First-principles data

Crystal; Symmetry; Method; Result
monoclinic K2Cu4Sc4S9; C2/m; r2SCAN shifted to the HSE06 gap; "static index of refraction (electronic only) 2.65; clamped-ion dielectric permittivity ε(∞) 7.01; refractive index at 589 nm 2.97; birefringence in the long-wavelength limit 0.137; Δn(589 nm) 0.197; lowest photon energy with direct absorption coefficient α_dir ≥ 1 μm⁻¹ 2.15 eV"
Mg2GaSbO6; R3; r2SCAN shifted to the HSE06 gap; "static index of refraction (electronic only) 1.86; clamped-ion dielectric permittivity ε(∞) 3.45; refractive index at 589 nm 1.89; birefringence in the long-wavelength limit 0.011; Δn(589 nm) 0.010; Abbe coefficient 41"
orthorhombic CsRbPdI4; Pmmm; r2SCAN+rVV10 shifted to the HSE06 gap; "static index of refraction (electronic only) 1.93; clamped-ion dielectric permittivity ε(∞) 3.74; refractive index at 589 nm 2.07; birefringence in the long-wavelength limit 0.324; Δn(589 nm) 0.477; lowest photon energy with direct absorption coefficient α_dir ≥ 1 μm⁻¹ 2.73 eV"
Na2TlSbBr6; R3; r2SCAN shifted to the HSE06 gap with spin–orbit coupling; "static index of refraction (electronic only) 2.10; clamped-ion dielectric permittivity ε(∞) 4.40; refractive index at 589 nm 2.24; birefringence in the long-wavelength limit 0.003; Δn(589 nm) 0.006; Abbe coefficient 8.6"